We ran HSE12 on RuCoAl in Cmcm (-0.8% biaxial strain in the (001) plane) and found that its magnetic moment is 0.93 μ_B/atom.
We ran BEEF-vdW on tetragonal Fe<sub>2</sub>Rh<sub>8</sub>Zn<sub>2</sub>SnPb<sub>3</sub> in I4/mmm and found that its magnetic moment is 0.49 μ_B/atom.
We ran r²SCAN+rVV10 on monoclinic MgGaP<sub>12</sub>ON<sub>21</sub> in P2<sub>1</sub>/m and found that its magnetic moment is 0.00 μ_B/atom.
We ran r²SCAN on Cs3Re2SF10 in I4/mmm and found that its magnetic moment is 0.00 μ_B/atom.